First-principles data

formula; symmetry; theory; 400–700 nm absorption cross section per volume of a sphere in water in the small-particle limit [μm²/μm³]; 700–1350 nm absorption cross section per volume of a sphere in water in the small-particle limit [μm²/μm³]
Pd3Au3Al; Cmmm, No. 65; r2SCAN; 21; 5.7
LaPd2Au; Pmma, No. 51; r2SCAN; 17; 5.6
TiNb5C4; C2/m; r2SCAN; 12; 4.4
LaIrPdSn2; P2_1/m, No. 11; r2SCAN; 23; 6.7
Cs2InBi2; C2/m, No. 12; r²SCAN+rVV10; 12; 3.8
CaAu8In2; C2/m, No. 12; r2SCAN; 18; 2.5
SrZnGe2; Cmcm, No. 63; r2SCAN; 19; 5.0
Ta2Rh4Zn3; C2/m, No. 12; r2SCAN; 10; 4.1
SrMgCu2Zn2; P-3m1, No. 164; r2SCAN; 22; 2.4
Sc4GeSiC; Cmcm, No. 63; r2SCAN; 14; 4.2
Y6C2AsSe3; C2/m; r2SCAN; 10; 4.5
LaRuRhB2; F222; r2SCAN; 11; 5.5